Simulation summary

When CaCd2As2 (P-3m1, trigonal) is calculated with r2SCAN meta-GGA, the unit-cell volume is 121.0 Å³, the number of atoms in the cell is 5 and the volume per atom is 24.20 Å³. When Cs2ReClF5 (I4mm, tetragonal) is calculated with r2SCAN meta-GGA, the unit cell volume is 407.3 Å³, the number of formula units Z is 2 and the volume per atom is 22.63 Å³. When Hg2SrZnO4 (P2/m, monoclinic) is calculated with MACE-MPA-0+D3(BJ) (machine-learned potential), the volume of the unit cell (8 atoms) is 133.6 Å³ and the volume per atom is 16.70 Å³. When LiLa2CoO6 (I4/m, tetragonal) is calculated with r2SCAN meta-GGA, the volume of the unit cell (20 atoms) is 221.6 Å³ and the volume per atom is 11.08 Å³. When GeTiN2O (P21, monoclinic) is calculated with SevenNet-0 (machine-learned potential), the cell volume V is 157.2 Å³, the number of formula units Z is 2 and the volume per atom is 15.72 Å³. We ran r2SCAN meta-GGA on SrMgPt2Si2 (P-3m1, trigonal) and found that its unit cell volume is 115.3 Å³ and its number of atoms in the cell is 6. When Nb3Ru (Immm, orthorhombic) is calculated with WC, the unit cell volume (8 atoms) is 131.4 Å³. When Ag15AuGa8B8O32 (I-4, tetragonal) is calculated with r2SCANh, the volume of the conventional unit cell is 1432 Å³ and the number of formula units Z is 2. When C6H4BrNO (P21, monoclinic) is calculated with DFT-LDA (remark: doubtful: it relaxed to a cell whose proportions differ from the given one's by over 8%), the unit cell volume is 264.1 Å³ and the number of formula units Z is 2. When Zn3InAlN4 (Pca21, orthorhombic) is calculated with r2SCAN meta-GGA, the unit cell volume is 874.8 Å³, the number of formula units Z is 8 and the volume per atom is 12.15 Å³. When VRuGe (P-6m2, hexagonal) is calculated with r2SCAN meta-GGA, the conventional cell volume is 41.87 Å³ and the number of formula units Z is 1. We ran PET-OMat-S (machine-learned potential) on ordered Mg0.25Zn0.75Te (P-43m, cubic) and found that its cell volume V (8 atoms) is 246.4 Å³. When Sc2Cd3SnO8 (Cm, monoclinic) is calculated with SevenNet-0+D3(BJ) (machine-learned potential), the cell volume (28 atoms) is 394.1 Å³. When TlAu(IO3)4 (C2, monoclinic) is calculated with r2SCAN meta-GGA, the volume of the unit cell (Z = 2) is 599.8 Å³ and the volume per atom is 16.66 Å³. We ran DFT (PBEsol) on Ga3NPAs (P3m1, trigonal) and found that its volume of the unit cell is 107.4 Å³ and its number of atoms in the cell is 6. We ran r2SCAN meta-GGA on LiYMgCl6 (P-31c, trigonal) and found that its cell volume V (Z = 2) is 428.6 Å³. When Y2ZrO3 (I4/mmm, tetragonal) is calculated with HSE06 hybrid DFT, the unit cell volume is 157.8 Å³, the number of atoms in the cell is 12 and the volume per atom is 13.15 Å³. When 6H-SiC is calculated with AM05, the volume of the unit cell (Z = 6) is 123.9 Å³. When YInHfTe5 (P1, triclinic) is calculated with r2SCAN+rVV10, the cell volume is 2205 Å³, the number of formula units Z is 8 and the volume per atom is 34.45 Å³. We ran r2SCAN meta-GGA on Mg6Ga3Si2Ge (C2, monoclinic) and found that its cell volume V (24 atoms) is 464.2 Å³. When Hf3TiN4 (P4/mmm, tetragonal) is calculated with PET-OMAD-S (machine-learned potential), the unit-cell volume is 87.42 Å³ and the number of formula units Z is 1. When Sr2TiRuO6 (I4/m) is calculated with DFT (PBEsol), the unit cell volume is 235.8 Å³ and the number of atoms in the cell is 20. When VNbC2 (P-6m2, hexagonal) is calculated with revPBE, the volume of the conventional unit cell is 41.04 Å³ and the number of atoms in the cell is 4. We ran r2SCAN meta-GGA on LaAu3C3 (R-3m, rhombohedral) and found that its cell volume (hexagonal axes, 42 atoms) is 725.8 Å³.